First-principles data

PET-MAD-S 1.6 (machine-learned potential) gives Bi2Rh [C2/m] a cell volume of 148.9 Å³ and a number of atoms in the cell of 6.

r2SCAN+SOC predicts that MoV4 [R-3m] has a cell volume (hexagonal axes, Z = 3) of 205.4 Å³.

MACE-MPA-0+D3(BJ) (machine-learned potential) predicts that S3Sn2Te [R-3m] has a cell volume (hexagonal axes) of 898.9 Å³, a number of formula units Z of 6 and a volume per atom of 24.97 Å³.

DFT (LDA) gives HgSe2Te [C2/m] (remark: doubtful: it relaxed to a cell whose proportions differ from the given one's by over 8%) a cell volume (8 atoms) of 204.8 Å³.